According to HSE06, TaMnFeSi in F-43m has a theoretical bandgap energy of 1.3 eV. At the evGW0@PBEsol level, rhombohedral PtS<sub>2</sub> in R-3m (at 6 GPa) shows a theoretical bandgap energy of 1.6 eV. As measured, PtS2 (P-3m1) at ambient pressure has a band gap of 0.95 eV (layer-type structure). At the r²SCAN+SOC level, monoclinic Al<sub>2</sub>Ir in C2/m shows a theoretical bandgap energy of 0.0 eV. At the HSE06 level, tetragonal Na<sub>2</sub>LiTaS<sub>4</sub> in P-42m (uniaxial [100] strain of +2%) shows a theoretical bandgap energy of 4.2 eV. At the HSE06 level, monoclinic BaAuO<sub>2</sub> in C2/m shows a theoretical bandgap energy of 2.7 eV. At the HSE06 level, monoclinic Th<sub>2</sub>C<sub>2</sub>Se in C2/c shows a theoretical bandgap energy of 0.0 eV.